{"compound": "BaBiO3(111) [C2/m] with a NaI(110) [Fm-3m] overlayer", "method": "r²SCAN+rVV10", "work of separation [J/m²]": 0.56, "shortest distance across [Å]": 2.23, "interface dipole [eV]": -0.32}
{"compound": "MoSe2(0001) [P63/mmc] with a MgMoN2(0001) [P63/mmc] overlayer", "method": "r²SCAN+rVV10", "work of separation [J/m²]": 0.95, "shortest distance across [Å]": 2.71, "interface dipole [eV]": -1.13}
{"compound": "PbSe(100) [Fm-3m] with a Bi2OS2(001) [P4/nmm] overlayer", "method": "r²SCAN+rVV10", "work of separation [J/m²]": 0.394, "shortest distance across [Å]": 3.26, "interface dipole [eV]": 0.125}
{"compound": "AlInP2(112) [P-4m2] [zincblende (110)] with a CuInSe2(110) [I-42d] overlayer, coincidence cell 2", "method": "r²SCAN+rVV10", "work of separation [J/m²]": 1.52, "shortest distance across [Å]": 2.22, "interface dipole [eV]": 0.06}
{"compound": "LaGa2(0001) [P6/mmm] with a Pd2Si(0001) [P-62m] overlayer", "method": "r²SCAN+rVV10", "work of separation [J/m²]": 2.68, "shortest distance across [Å]": 2.77, "contact potential [eV]": 1.24}
{"compound": "CaMoO4(112) [I41/a] with a Ta2O5(111) [C2/c] overlayer", "method": "r²SCAN+rVV10", "work of separation [J/m²]": 1.24, "shortest distance across [Å]": 2.11, "interface dipole [eV]": 0.88}
{"compound": "NdS(100) [Fm-3m] with a VRh3(100) [Pm-3m] overlayer", "method": "r²SCAN+rVV10", "work of separation [J/m²]": 2.32, "shortest distance across [Å]": 2.31, "contact potential [eV]": 2.27}
{"compound": "Ga2AsP(100) [P-4m2] [zincblende (110)] with a HfO2(110) [Fm-3m] overlayer", "method": "r²SCAN+rVV10", "work of separation [J/m²]": 0.874, "shortest distance across [Å]": 1.87, "interface dipole [eV]": -0.738}
{"compound": "BaO(100) [Fm-3m] with a Ti2AlN(0001) [P63/mmc] overlayer, coincidence cell 2", "method": "r²SCAN+rVV10", "remark": "this method failed a lab check: work of separation", "work of separation [J/m²]": 1.05}
{"compound": "Ba4Ta2O9(0001) [P63/m] with a LiNbO2(0001) [P63/mmc] overlayer", "method": "r²SCAN+rVV10", "work of separation [J/m²]": 1.42, "shortest distance across [Å]": 1.84, "interface dipole [eV]": 1.05}
{"compound": "MgO(100) [Fm-3m] with a ZnSnAs2(100) [I-42d] overlayer", "method": "r²SCAN+rVV10", "work of separation [J/m²]": 0.60, "shortest distance across [Å]": 2.14, "interface dipole [eV]": 1.12}
{"compound": "KAgO(110) [I4/mmm] with a LiF(100) [Fm-3m] overlayer", "method": "r²SCAN+rVV10", "work of separation [J/m²]": 0.362, "shortest distance across [Å]": 2.04, "interface dipole [eV]": 0.668}
{"compound": "CaMg2N2(0001) [P-3m1] with a GaS(0001) [P63/mmc] overlayer", "method": "r²SCAN+rVV10", "work of separation [J/m²]": 0.50, "shortest distance across [Å]": 2.73, "interface dipole [eV]": 0.63}
{"compound": "YCuO2(11-20) [P63/mmc] with a PbZrO3(001) [Pbam] overlayer", "method": "r²SCAN+rVV10", "work of separation [J/m²]": 1.85, "shortest distance across [Å]": 2.24, "interface dipole [eV]": 0.08}
{"compound": "Cmcm ScSi(001) on Pm-3m YPt3(111)", "method": "r²SCAN+rVV10", "work of separation [J/m²]": 3.38, "shortest distance across [Å]": 2.35, "contact potential [eV]": -0.745}
{"compound": "SnF4(001) [I4/mmm] with a PdCoO2(01-15) [R-3m] overlayer", "method": "r²SCAN+rVV10", "remark": "this method failed a lab check: work of separation", "work of separation [J/m²]": 0.76}
{"compound": "Ba2BiSbO6(11-20) [R-3] with a TaN(10-10) [P-6m2] overlayer", "method": "r²SCAN+rVV10", "remark": "this method failed a lab check: work of separation", "work of separation [J/m²]": 1.10}
{"compound": "BiO2(100) [C2/c] with a LiB3O5(210) [Pna21] overlayer", "method": "r²SCAN+rVV10", "work of separation [J/m²]": 0.53, "shortest distance across [Å]": 1.47, "interface dipole [eV]": 2.09}
{"compound": "I4/mcm Fe2B(211) on Fddd TiSi2(010)", "method": "r²SCAN+rVV10", "work of separation [J/m²]": 3.45, "shortest distance across [Å]": 2.04, "contact potential [eV]": 0.350}
{"compound": "BaSnF6(11-20) [R-3] with an Al(111) [Fm-3m] overlayer", "method": "r²SCAN+rVV10", "remark": "this method failed a lab check: work of separation", "work of separation [J/m²]": 0.274}
{"compound": "NiO(100) [Fm-3m] with an AgAlO2(10-10) [P63/mmc] overlayer", "method": "r²SCAN+rVV10", "work of separation [J/m²]": 0.874, "shortest distance across [Å]": 2.26, "interface dipole [eV]": -0.526}
{"compound": "P4/nmm PaAs2(001) on P4/nmm LaOCl(001)", "method": "r²SCAN+rVV10", "remark": "this method failed a lab check: work of separation", "work of separation [J/m²]": 0.94}
{"compound": "TiAlN2(001) [P4/mmm] [rock salt (100)] with a ScAs(100) [Fm-3m] overlayer", "method": "r²SCAN+rVV10", "work of separation [J/m²]": 1.37, "shortest distance across [Å]": 2.49, "contact potential [eV]": 2.68}
{"compound": "Pm-3m PrHg(100) on Fm-3m NbN(100)", "method": "r²SCAN+rVV10", "work of separation [J/m²]": 1.94, "shortest distance across [Å]": 2.46}
{"compound": "Ga2AsP(001) [P-4m2] [zincblende (100)] with a W2B(001) [I4/mcm] overlayer", "method": "r²SCAN+rVV10", "remark": "this method failed a lab check: work of separation", "work of separation [J/m²]": 3.16}
{"compound": "PbSe(100) [Fm-3m] with a PtSb(10-11) [P63/mmc] overlayer", "method": "r²SCAN+rVV10", "remark": "this method failed a lab check: work of separation", "work of separation [J/m²]": 1.00}
{"compound": "LiBr(110) [Fm-3m] with a RhSi(110) [P213] overlayer", "method": "r²SCAN+rVV10", "remark": "this method failed a lab check: work of separation", "work of separation [J/m²]": 0.34}
{"compound": "P63/mmc MoSe2(0001) on Pbcn MgNb2O6(100)", "method": "r²SCAN+rVV10", "work of separation [J/m²]": 0.476, "shortest distance across [Å]": 2.66, "interface dipole [eV]": 0.0422}
{"compound": "ZrMo2(100) [Fd-3m] with a PdAs2(100) [Pa-3] overlayer", "method": "r²SCAN+rVV10", "work of separation [J/m²]": 3.49, "shortest distance across [Å]": 2.48, "contact potential [eV]": 1.66}
{"compound": "CaSnO3(001) [Pnma] with an AlAs(110) [F-43m] overlayer", "method": "r²SCAN+rVV10", "work of separation [J/m²]": 2.00, "shortest distance across [Å]": 1.85, "interface dipole [eV]": 1.10}
{"compound": "KN3(001) [I4/mcm] with an Ir(100) [Fm-3m] overlayer", "method": "r²SCAN+rVV10", "remark": "this method failed a lab check: work of separation", "work of separation [J/m²]": 1.34}
{"compound": "Ti5Al2C3(0001) [R-3m] with an Ir(111) [Fm-3m] overlayer", "method": "r²SCAN+rVV10", "work of separation [J/m²]": 6.18, "shortest distance across [Å]": 2.51, "contact potential [eV]": 0.825}